First-principles data

## cubic CuNiTe (F-43m)
DFT (r2SCAN) results
electrons per atom (filled shells, Cu 3d): 9.8
band centre from the Fermi level (filled shells, Cu 3d): -2.65 eV
electrons per atom (filled shells, Ni 3d): 9.0
band centre from the Fermi level (filled shells, Ni 3d): -1.97 eV
electrons per atom (filled shells, Te 5s): 1.8
band centre from the Fermi level (filled shells, Te 5s): -12.68 eV

## Sc8N5 (R-3m)
DFT (r2SCAN) results
electrons per atom (filled shells, Sc 3d): 1.6
band centre from the Fermi level (filled shells, Sc 3d): -2.66 eV
electrons per atom (filled shells, N 2p): 4.2
band centre from the Fermi level (filled shells, N 2p): -4.27 eV

## Ti4CNS2 (P-3m1)
DFT (r2SCAN) results
electrons per atom (filled shells, S 3p): 4.6
band centre from the Fermi level (filled shells, S 3p): -5.32 eV

## orthorhombic Sr3Ga2O5Cl2 (P212121)
DFT (r2SCAN) results
electrons per atom (filled shells, Ga 4s): 0.5
band centre from the valence band top (filled shells, Ga 4s): -4.99 eV
electrons per atom (filled shells, Ga 4p): 0.9
band centre from the valence band top (filled shells, Ga 4p): -2.68 eV
electrons per atom (filled shells, O 2p): 5.1
band centre from the valence band top (filled shells, O 2p): -1.26 eV

## trigonal NaInWF6 (P-31c)
r²SCAN+U results
electrons per atom (filled shells, F 2p): 5.6
band centre from the valence band top (filled shells, F 2p): -5.29 eV

## hexagonal NaLaGa4 (P-6m2)
DFT (r2SCAN) results
electrons per atom (filled shells, Ga 4p): 2.1
band centre from the Fermi level (filled shells, Ga 4p): -2.88 eV

## orthorhombic Hg2TeI (Ima2)
r²SCAN+rVV10 results
electrons per atom (filled shells, Hg 5d): 10
band centre from the Fermi level (filled shells, Hg 5d): -7.25 eV
electrons per atom (filled shells, Te 5s): 1.9
band centre from the Fermi level (filled shells, Te 5s): -12.22 eV
electrons per atom (filled shells, Te 5p): 4.5
band centre from the Fermi level (filled shells, Te 5p): -3.65 eV

## monoclinic Ba3Pd4Sn2 (C2/m)
DFT (r2SCAN) results
electrons per atom (filled shells, Sn 5p): 3.3
band centre from the Fermi level (filled shells, Sn 5p): -2.32 eV

## Nb3Te4Se2 (P3m1)
r²SCAN+rVV10 results
electrons per atom (filled shells, Se 4p): 4.4
band centre from the Fermi level (filled shells, Se 4p): -3.11 eV

## tetragonal La2Ni3PdSb4 (P-4m2)
DFT (r2SCAN) results
electrons per atom (filled shells, Pd 4d): 9.3
band centre from the Fermi level (filled shells, Pd 4d): -3.47 eV
electrons per atom (filled shells, Sb 5s): 1.6
band centre from the Fermi level (filled shells, Sb 5s): -10.00 eV
electrons per atom (filled shells, Sb 5p): 3.5
band centre from the Fermi level (filled shells, Sb 5p): -3.68 eV

## C31H24N9O (P1)
r²SCAN+rVV10 results
electrons per atom (filled shells, C 2p): 2.6
band centre from the valence band top (filled shells, C 2p): -5.89 eV
electrons per atom (filled shells, H 1s): 0.7
band centre from the valence band top (filled shells, H 1s): -6.22 eV
electrons per atom (filled shells, O 2p): 4.2
band centre from the valence band top (filled shells, O 2p): -4.20 eV

## monoclinic SrCaCrNbO6 (Pc)
r²SCAN+U results
electrons per atom (filled shells, Cr 3d): 4.1
band centre from the valence band top (filled shells, Cr 3d): -2.21 eV
electrons per atom (filled shells, Nb 4d): 2.6
band centre from the valence band top (filled shells, Nb 4d): -4.49 eV
electrons per atom (filled shells, O 2p): 5.1
band centre from the valence band top (filled shells, O 2p): -2.99 eV